Computed values

When Sc2AgSi3 (Fmmm) is calculated with r²SCAN, the ρλ product along the least favorable axis is 30.8 ×10⁻¹⁶ Ω m².
We ran r²SCAN on Ge1 Ir1 Mg1 (Pnma, no. 62) and found that its ρλ product along the least favorable axis is 23.7 ×10⁻¹⁶ Ω m².